First-principles data

crystal & symmetry & system & method & remark & vacuum work function [eV] \\
\hline
BiSc2O2 (001) surface & I4/mmm & - & r²SCAN & - & 5.3 \\
Mn3Co (101) surface & I4/mmm & Mn termination above Mn, Mn, Mn and Co & r²SCAN & - & 3.9 \\
CuAu-type MgIn (101) surface & - & - & r2SCAN+rVV10 & - & 3.9 \\
ZrMo4 (100) surface & I4/m & 10.7 Å film & GGA-PBEsol & - & 4.3 \\
ZrNi2Al5 & I4/mmm & (116) surface, no spin & r²SCAN & - & 4.2 \\
MgMnIn4Se8 (01-12) surface & R3m & MnInSe2 termination above 2 Se & r2SCAN+rVV10 & - & 5.9 \\
Nb3Al2 & P4/mbm & (101) surface & r²SCAN & - & 3.9 \\
MoCoB (100) surface & Pnma & Mo termination above Mo & r²SCAN & - & 4.5 \\
Zn2Ge3O8 & - & (100) film, about 10 Å thick (on the ordered crystal's own axes), with Cu for the outermost Zn & GGA-PBEsol & - & 6.2 \\
ScCo3B2 (11-20) surface & P6/mmm & 2 Co termination above ScCoB2 & r²SCAN & - & 4.2 \\
VMn5Ga4 (101) surface & P4/mmm & 11.1 Å film & GGA-PBEsol & doubtful & 4.0 \\
HfNiGe2 (100) surface & Pmn2_1 & 5.8 Å film & r²SCAN & - & 4.2 \\